Formula; Symmetry; Method; Result
Nb2OS3; No. 6; r²SCAN+D3(BJ); "unit-cell volume 110.8 Å³; number of atoms in the cell 6"
delta1-LiO4PZn; -; DFT (r2SCAN); "unit-cell volume 330.1 Å³; number of atoms in the cell 28"
AgPt9Zn2; No. 123; DFT (r2SCAN); "unit-cell volume 180.7 Å³; number of formula units Z 1"
2H-AlCuO2; -; PBEsol+U; unit-cell volume (8 atoms) 79.05 Å³